formula	symmetry	case	experiment	functional	result
YRh3C	Pm-3m	-	-	DFT-PBE	theoretical density 9.37 g/cc; energy relative to competing phases -52 meV per atom; cohesive energy 6.35 eV/atom; density of states at the Fermi energy 0.10 per eV per atom
body-centered cubic lithium	-	ε_biax = +0.8% in the (001) plane	unstrained Li (Im-3m): density = 0.53 g/cm³	DFT-PBEsol	theoretical density 0.571 g/cc; mean nearest-neighbour distance 2.971 Å; minimum distance from Li to its nearest neighbors 2.971 Å; longest center-to-vertex distance in the Li coordination polyhedron 2.971 Å; lattice strain Δd/d0 of the (001) planes -1.921 %
KZnSb	P63/mmc	-	-	DFT-r2SCAN	theoretical density 4.02 g/cc; energy relative to competing phases -107 meV per atom; cohesive energy 2.15 eV/atom
As₃BrHg₂	C2/c, No. 15	-	-	r2SCAN+rVV10	theoretical density 7.68 g/cc; energy relative to competing phases -33 meV per atom; cohesive energy 2.23 eV/atom
LiO₃W	R3c, No. 161	-	-	DFT-PBEsol	theoretical density 7.62 g/cc; density of states at the Fermi energy 0.26 per eV per atom
thallium chlorate (TlClO₃)	R3m, No. 160	-	density = 5.5 g/cm³ (trigonal)	DFT-r2SCAN	theoretical density 5.59 g/cc; energy relative to competing phases 174 meV per atom; cohesive energy 2.72 eV/atom
SrRh2Ga2	Fddd	-	-	DFT-r2SCAN	theoretical density 7.06 g/cc; energy relative to competing phases -54 meV per atom; cohesive energy 4.44 eV/atom; density of states at the Fermi energy 0.02 per eV per atom
Co₂S₄Zn	Fd3̄m, No. 227	-	-	DFT-r2SCAN	theoretical density 4.70 g/cc; energy relative to competing phases 5 meV per atom; cohesive energy 3.89 eV/atom
AgScP2S6	P-31c	-	-	DFT-r2SCAN	theoretical density 3.01 g/cc; energy relative to competing phases -37 meV per atom; cohesive energy 3.93 eV/atom
B₂Cu₂S₅Zn	P1, No. 1	-	-	DFT-r2SCAN	theoretical density 4.12 g/cc; energy relative to competing phases 38 meV per atom; cohesive energy 4.16 eV/atom
B₄OsV	Pmma, No. 51	-	-	DFT-PBE	theoretical density 8.93 g/cc; energy relative to competing phases 76 meV per atom; cohesive energy 6.87 eV/atom; density of states at the Fermi energy 0.30 per eV per atom
Cl₁₂TcTe₂	R3̄m, No. 166	-	-	r2SCAN+rVV10	theoretical density 2.13 g/cc; energy relative to competing phases 45 meV per atom; cohesive energy 2.66 eV/atom
Na₄Sb₃Sn	Amm2, No. 38	-	-	r2SCAN+rVV10	theoretical density 4.63 g/cc; cohesive energy 2.43 eV/atom; density of states at the Fermi energy 0.178 per eV per atom
Cr₄GdO₁₂	R3, No. 146	-	-	r2SCAN+U	theoretical density 3.41 g/cc
CsS₅SnTa	P1, No. 1	-	-	r2SCAN+rVV10	theoretical density 4.46 g/cc; energy relative to competing phases 41 meV per atom; cohesive energy 4.51 eV/atom
InLuN₃Sc	I4mm, No. 107	-	-	DFT-PBEsol	theoretical density 8.439 g/cc; mean nearest-neighbour distance 2.266 Å; a-axis lattice constant 3.268 Å; unit cell dimension c 13.88 Å; mean distance between the lutetium site and the 6 closest atoms 2.317 Å
AsCZr₂	R3̄m, No. 166	-	-	DFT-r2SCAN	theoretical density 6.76 g/cc; energy relative to competing phases 61 meV per atom; cohesive energy 6.57 eV/atom; density of states at the Fermi energy 0.46 per eV per atom
NaAg2AlF6	Fm-3m	-	-	DFT-PBE	theoretical density 4.78 g/cc; energy relative to competing phases 13 meV per atom; cohesive energy 4.00 eV/atom
BH₄N	Amm2, No. 38	-	BH4N (orthorhombic): density = 0.95 g/cm³ (298 K, calculated from lattice parameters)	r2SCAN+rVV10	theoretical density 1.00 g/cc; energy relative to competing phases 61 meV per atom; cohesive energy 3.82 eV/atom
HfLiO₄Ti	Imma, No. 74	without spin polarization	-	DFT-r2SCAN	theoretical density 6.07 g/cc; cohesive energy 6.58 eV/atom; density of states at the Fermi energy 0.336 per eV per atom
HO₃RbSe	P1̄, No. 2	-	-	DFT-r2SCAN	theoretical density 3.75 g/cc; energy relative to competing phases -19 meV per atom; cohesive energy 3.64 eV/atom
KN₆Rb	P4/nbm, No. 125	-	-	DFT-r2SCAN	theoretical density 2.48 g/cc; energy relative to competing phases 1 meV per atom; cohesive energy 3.98 eV/atom
Os₃Ta₃V₂	C2, No. 5	-	-	DFT-r2SCAN	theoretical density 16.42 g/cc; cohesive energy 7.55 eV/atom; density of states at the Fermi energy 0.51 per eV per atom
Cu₃S₄	P4̄, No. 81	-	-	DFT-PBE	theoretical density 4.02 g/cc; energy relative to competing phases 68 meV per atom; cohesive energy 3.36 eV/atom; density of states at the Fermi energy 0.79 per eV per atom